Simulation summary

| Crystal | Space group | Functional | Result |
|---|---|---|---|
| orthorhombic ZnSb | Pbca | rVV10 | volume of the conventional unit cell (16 atoms) 413.6 Å³ |
| tungsten dioxide | No. 160 | r²SCAN+rVV10 | volume of the conventional unit cell (hexagonal axes, Z = 3) 101.6 Å³; volume per atom 11.29 Å³ |
| Sr$_{4}$CaTe$_{5}$ | No. 139 | MACE-MPA-0 (machine-learned potential) | volume of the conventional unit cell 738.7 Å³; number of formula units Z 2 |
| Ti6Zn2C | P-62m | GAM | volume of the conventional unit cell (Z = 1) 135.3 Å³ |
| germania | No. 119 | LDA | volume of the conventional unit cell (24 atoms) 388.4 Å³ |
| Tl2HgO2 | P21/c | rev-vdW-DF2 | volume of the conventional unit cell (10 atoms) 229.5 Å³ |
| RbCrVCl$_{6}$ | No. 163 | PET-OMat-S (machine-learned potential) | volume of the conventional unit cell 517.5 Å³; number of formula units Z 2 |
| niobium dioxyfluoride | No. 9 | HSE06+D3(BJ) | volume of the conventional unit cell (Z = 4) 227.1 Å³ |
| Ca$_{3}$Ni$_{7}$Si$_{2}$ | No. 166 | TM | volume of the conventional unit cell (hexagonal axes, 36 atoms) 518.6 Å³ |
| Cd$_{7}$I$_{12}$ | No. 10 | r²SCAN+rVV10 | volume of the conventional unit cell (19 atoms) 724.9 Å³ |
| NiAuSn | No. 62 | r²SCAN+rVV10 | volume of the conventional unit cell 208.2 Å³; number of formula units Z 4 |
| CaS$_2$SeTeZn$_3$ | #25 | LDA | volume of the conventional unit cell 189.2 Å³; number of atoms in the cell 8 |